Computed values

## La5 Sb1 Si2 (I4/mcm)
r2SCAN results
volume of the unit cell (32 atoms): 967.0 Å³

## B1 Ho2 Pt8 (Pm)
r2SCAN results
volume of the unit cell (Z = 1): 178.2 Å³

## Ba3 Nd1 Zn4 (P4/mmm)
PBEsol results
volume of the unit cell: 235.3 Å³
number of formula units Z: 1

## YMo2Al4B (I4/mmm)
r2SCAN results
volume of the unit cell (16 atoms): 263.2 Å³

## In2 P1 Sb1 (R3m)
LDA results
volume of the unit cell (hexagonal axes): 352.9 Å³
number of formula units Z: 3

## Mg1 O3 Ti1 (C2/c)
optB88-vdW results
volume of the unit cell: 507.7 Å³
number of formula units Z: 8

## Ga1 Li1 Pt1 Ti1 (P-43m)
PET-OMAD-S (machine-learned potential) results
volume of the unit cell (Z = 4): 228.8 Å³

## Y3Bi5O4 (C2)
r2SCAN+D3(BJ)-ATM results
volume of the unit cell: 580.7 Å³
number of atoms in the cell: 24
volume per atom: 24.20 Å³

## Cd1 F3 Na1 (R-3)
r2SCAN results
volume of the unit cell (hexagonal axes): 429.3 Å³
number of atoms in the cell: 30

## Ba1 Hf1 O6 Pb1 Zr1 (I-4)
r2SCAN results
volume of the unit cell: 286.4 Å³
number of atoms in the cell: 20

## Cr1 In12 (Im-3)
HSE06 results
remark: not the ground state
volume of the unit cell: 663.5 Å³
number of formula units Z: 2

## Au1 S2 Sc1 Se1 Sn1 (Cmcm)
HSE06 results
volume of the unit cell: 566.5 Å³
number of atoms in the cell: 24
volume per atom: 23.60 Å³

## As1 Nb1 P1 Ta1 (Imm2)
LDA results
volume of the unit cell: 127.8 Å³
number of formula units Z: 2

## Co2 Ga9 K1 (P6/mmm)
MACE-MPA-0 (machine-learned potential) results
volume of the unit cell (Z = 1): 216.4 Å³

## seifertite (SiO2) (Pbcn)
r2SCAN results
volume of the unit cell: 91.82 Å³
number of atoms in the cell: 12

## Hf5 Te4 (I4/m)
r2SCAN results
volume of the unit cell (18 atoms): 436.0 Å³